{"compound": "C₅₀H₆₀N₄S₂", "space_group": "P1̄", "system": "at 4 GPa", "method": "HSE06+D3(BJ)", "remark": "doubtful: the cell isn't fully relaxed", "lowest zone-centre optic mode frequency (negative when imaginary) [1/cm]": 45.68}
{"compound": "C₁₀H₁₁Br₃N₄NiO", "space_group": "P1̄", "method": "r2SCAN+rVV10", "mean atoms-in-molecules (AIM) charge on Ni [e]": 1.18, "mean atoms-in-molecules (AIM) charge on C [e]": 0.40, "mean atoms-in-molecules (AIM) charge on O [e]": -1.22, "mean atoms-in-molecules (AIM) charge on N [e]": -1.30, "mean atoms-in-molecules (AIM) charge on H [e]": 0.22, "mean atoms-in-molecules (AIM) charge on Br [e]": -0.43}
{"compound": "Rh₄Pd₅Ge₄", "space_group": "I4/m", "method": "r2SCAN", "partial DOS of Rh 4d states at EF per eV and Rh atom": 1.03, "partial DOS of Pd 4d states at EF per eV and Pd atom": 0.32, "partial DOS of Ge 4s states at EF per eV and Ge atom": 0.064, "partial DOS of Ge 4p states at EF per eV and Ge atom": 0.31}
{"compound": "CsTmMnBr₆", "space_group": "P312", "method": "r2SCAN+U+rVV10", "remark": "4f levels left out", "energy above hull (E_hull) [meV per atom]": 41, "ρ [g/cc]": 4.05, "μ_net without 4f moments [μB per formula unit]": 5}
{"compound": "Hf₂CrB₂", "space_group": "P4/mbm", "method": "r2SCAN", "max. atomic-sphere spin moment ms [μ_B]": 1.84, "E(best non-AM order) − E(best AM order) [meV per magnetic atom]": -142}
{"compound": "RbY₂InS₄", "space_group": "P6̄m2", "system": "+1% biaxial strain in the (11-20) plane", "method": "r2SCAN", "strain energy per atom [meV per atom]": 1.529, "mean biaxial stress (tension positive) [GPa]": 0.914}
{"compound": "LiSn₂As₂", "space_group": "R3̄m", "method": "r2SCAN+rVV10", "cohesive energy [eV per atom]": 3.24}
{"compound": "(100) KNa₂FeO₃ surface", "space_group": "Pnma", "system": "outermost layer half a layer of Na₄O₂, subsurface KFeO", "method": "r2SCAN+U", "surface energy per unit area [J m-2]": 0.90}
{"compound": "YNi₄P₂", "space_group": "P4₂/mnm", "method": "r2SCAN, harmonic", "upper limit of the r2SCAN phonon spectrum [1/cm]": 387, "lowest wavenumber of the cell-doubling phonons calculated with r2SCAN (negative if imaginary) [1/cm]": 81, "r2SCAN ratio of the top to the bottom of the first phonon gap (1 if gapless)": 1.21, "volumetric lattice heat capacity CV/V at 298 K from r2SCAN harmonic phonons [MJ/(m³·K)]": 2.938}
{"compound": "AgMn₂InTe₄", "space_group": "I4̄2m", "method": "SevenNet-l3i5 (machine-learned potential)", "E_form [eV per atom]": -0.22}
{"compound": "Ba₂CoNi₄Si₄", "space_group": "C2/m", "method": "r2SCAN", "ρ [g/cc]": 5.63, "energy above the convex hull of competing phases [meV per atom]": 25, "crystal binding energy relative to isolated atoms [eV per atom]": 4.69, "electronic density of states at the Fermi level N(EF) [per eV per atom]": 0.40}
{"compound": "Ti₉Se₂(010) on a KPrTe₂(101̄4) substrate", "method": "r2SCAN+rVV10", "minimum atom–atom distance between film and substrate [Å]": 2.76, "interface dipole [eV]": 0.73}
{"compound": "K₂Ba₃I₈", "space_group": "C2/m", "method": "r2SCAN+rVV10", "mean atoms-in-molecules (AIM) charge on K [e]": 0.86, "mean atoms-in-molecules (AIM) charge on Ba [e]": 1.50, "mean atoms-in-molecules (AIM) charge on I [e]": -0.78}
{"compound": "Li₂BaMnV₂O₈", "space_group": "P3̄", "system": "at 600 K", "method": "r2SCAN+U", "median phonon MFP for thermal transport [nm]": 9.7, "thermal-conductivity-weighted median phonon group velocity [km s⁻¹]": 2.8, "median phonon lifetime (heat-carrying modes) [ps]": 3.3}
{"compound": "CdSr on amorphous ZrO2", "method": "r2SCAN", "remark": "a learned potential made the glass; this method failed a lab check: effective work function on HfO₂", "WF_eff [eV]": 3.553}
{"compound": "AuInS", "space_group": "P21/c", "method": "r2SCAN", "atomic volume [Å3/atom]": 23.2}
{"compound": "NaTaAs₂", "space_group": "I4̄2d", "method": "r2SCAN", "lowest zone-centre optic mode frequency (negative when imaginary) [1/cm]": 42.03}
{"compound": "Ba3CrN4", "space_group": "Pbca", "method": "r2SCAN+SOC", "r2SCAN+SOC band gap [eV]": 1.65}
{"compound": "Lu₂CCl₂", "space_group": "R3̄m", "method": "r2SCAN+rVV10 and r2SCAN", "electron Fröhlich coupling constant": 1.53, "polaronic binding energy of a conduction electron [meV]": 75, "electron-polaron mass m_pol [m₀]": 0.78, "hole Fröhlich parameter αh": 2.57, "polaron binding energy Ep (holes) [meV]": 128, "effective longitudinal optical phonon frequency [meV]": 49}
{"compound": "Ba2Mg2Pd", "space_group": "C2/c", "method": "r2SCAN", "(ρλ)_max (worst transport axis) [×10⁻¹⁶ Ω m²]": 37.1}
{"compound": "TaTi5C3", "space_group": "P31m", "method": "PBEsol", "near-Fermi-level density of states (DOS, window half-width ≈ 0.2 eV) [states/eV per atom]": 0.888, "elastic constant C11 [GPa]": 363.6, "elastic constant C12 [GPa]": 61.87, "elastic constant C13 [GPa]": 66.40, "elastic constant C33 [GPa]": 307.1, "elastic constant C44 [GPa]": 7.90}
{"compound": "MgGeN₂ (magnesium germanium nitride)", "space_group": "R3m", "method": "r2SCAN", "remark": "doubtful", "hole effective mass (harmonic mean over directions) [m₀]": 0.572}
{"compound": "Nb₂PtPd", "space_group": "I4/mmm", "method": "LDA", "near-Fermi-level density of states (DOS, window half-width ≈ 0.2 eV) [states/eV per atom]": 0.673, "average band velocity magnitude at EF [10⁵ m/s]": 5.646}
{"compound": "stannite Cu₂HgGeS₄", "space_group": "I4̄2m", "system": "Al incorporated on the Ge sublattice", "method": "r2SCAN with HSE06 band edges", "(0/−) defect level above the top of the valence band [eV]": 0.04, "(0/−) defect level below the bottom of the conduction band [eV]": 1.05}